Calculated properties

compound, symmetry, method, atomic volume [Å3/atom]
trigonal Li2 N2 U1, P-3m1, r²SCAN, 11.7